Calculated properties

| crystal | space group | system | functional | formation energy [eV] |
|---|---|---|---|---|
| Ru4Ge3Si3 | C2 | neutral Si vacancy (8-fold site), 40-atom cell, from the pure elements | PBEsol | 4.0 |
| Zr4InGeN2 | P-6m2, no. 187 | neutral vacant nitrogen site (Va_N), supercell size: 32 atoms, reference: pure elements | r2SCAN | 4.4 |
| Cr3C | Pnma, no. 62 | neutral vacant carbon site (Va_C), C-rich conditions | r2SCAN | 2.0 |
| Mg2HfPt3 | P-3m1, no. 164 | neutral platinum on the hafnium site (Pt_Hf), supercell size: 36 atoms, reference: pure elements | r2SCAN | 2.0 |